Simulation summary

With r2SCAN with HSE06 band edges, we obtain for Li_Mg in bridgmanite (MgSiO3) (remark: further charges may be stable) a N_unpaired (q = 0) of 1 and a N_unpaired (q = -1) of 0.00. Calculations on interstitial P in α-Si3N4 (P31c) with r2SCAN with HSE06 band edges (remark: further charges may be stable) yield a N_unpaired (q = +3) of 0.00, a N_unpaired (q = +2) of 1, a N_unpaired (q = +1) of 0.00, a N_unpaired (q = 0) of 1, a N_unpaired (q = -1) of 0.00 and a N_unpaired (q = -3) of 0.00. Calculations on interstitial Ge in Mg2GeSe4 (Pnma) with r2SCAN with HSE06 band edges (remark: further charges may be stable) yield a N_unpaired (q = +4) of 0.00, a N_unpaired (q = +2) of 0.00, a N_unpaired (q = 0) of 0.00 and a N_unpaired (q = -1) of 1. Calculations on Al_Ge in Sr2GeO4 (Pna2_1) (site at 0.24 0.72 0.49, multiplicity 4, Wyckoff letter a) with r2SCAN with HSE06 band edges yield a N_unpaired (q = +1) of 0.00, a N_unpaired (q = 0) of 1 and a N_unpaired (q = -1) of 0.00.